First-principles data

When Pt3RhSr2Si4 (P-4m2, No. 115) is calculated with r²SCAN, the unit cell volume is 180.2 Å³ and the number of atoms in the cell is 10.